Calculated properties

compound & method & shortest distance across [Å] & interface dipole [eV] \\
\hline
cubic RuAl(100) on top of B1 MgO(100) & r²SCAN+rVV10 & 2.22 & 1.43 \\
hexagonal Zr$_{5}$Ge$_{3}$(0001) on top of trigonal La$_{2}$O$_{3}$(0001) & r²SCAN+rVV10 & 2.06 & 1.42 \\